First-principles data

crystal	symmetry	case	method	result	lab value
ZnSiN2	R-3m	-	PBEsol	lowest optical phonon at the zone centre (negative if imaginary) 96.42 cm⁻¹; mean electronic relative permittivity 6.742; long-wavelength refractive index (mean over directions) 2.597; birefringence (extraordinary less ordinary index) 0.157	ZnSiN2 (Pna21): refractive index 2.205 (film, at 676.4 nm, along c, TE max guided mode, assumed to be n_z)
Co4 La1 Mg1	F-43m, no. 216	transition: Curie	PBE force theorem	Curie-Weiss temperature by the force theorem 819 K; magnon bandwidth by the force theorem 458 meV; spin-wave stiffness by the force theorem 371 meV Å²	-
Mn3 Te4 Zn1	I-42m, no. 121	-	r2SCAN+rVV10	largest atomic moment 4.26 μB; magnetisation 0.00 T; lead of parallel spins over the best other order -250.3 meV per magnetic atom	-
Be2 C2 Si1	P6₃mc, no. 186	-	PBE	magnetic moment 0.00 μB per atom	-
Fe3 Ge2 Mn1	P-62m, no. 189	-	r2SCAN	formation energy -0.06 eV per atom	-
Pt1 Sr3	I4/mcm, no. 140	wavelength: 633, thickness: 10	PBE, from the optical spectrum	plasma energy of the free electrons 2.76 eV	-
zinc-blende BP	F-43m	at 20 GPa	GW (G0W0@PBE)	computed band gap 1.75 eV	BP (zinc blende, F-43m) at ambient pressure: band gap 2.0 eV
Br4 Pt1 Rb2	P4/mmm, no. 123	-	rev-vdW-DF2	density 4.49 g/cm³; energy above competing phases 52 meV/atom	-
half-Heusler TiRhSb	-	-	r2SCAN	electronic permittivity 17.30; lowest optical vibration at Γ 207 cm⁻¹; highest vibration at Γ, with the longitudinal shift 279 cm⁻¹; mean frequency of the polar vibrations 228 cm⁻¹	-
Ir1 Ta1 Te2	P3m1, no. 156	-	r2SCAN+rVV10	magnetic moment 0.00 μB per atom	-
LiScB2C2	P-3m1	-	r2SCAN	magnetic moment 0.00 μB per atom	-
As1 Cs1 F7 Sb1	Cm, no. 8	-	r2SCAN	formation energy -2.54 eV per atom	-